DFT results

Nb2O5 (space group Pbam); r²SCAN; total magnetic moment per formula unit 0.00 μB
ThCr2Si2-type NpCo$_2$Si$_2$; r²SCAN; magnetic moment 0.00 μB/formula unit
ScMn$_6$Sn$_6$ (space group P6/mmm); GGA-PBE (remark: other calculations of this phase find no net moment); magnetic moment 12.78 μB per formula unit
Mn2Pd4InSb (space group R-3m); HSE; magnetic moment per formula unit 9.23 μB
Cu$_2$MnHfS$_4$ (space group Cc); r2SCAN+rVV10; magnetic moment 0.00 μB per formula unit
Mo$_4$N$_3$ (space group Imm2); GGA-PBEsol; net magnetic moment 0.00 μB/formula unit
PbYCl$_5$ (space group Cc); r2SCAN+rVV10; total spin moment 0.00 μB per formula unit
YHg$_2$Te$_4$ (space group R-3m); r2SCAN+rVV10; total spin moment 0.00 μB/formula unit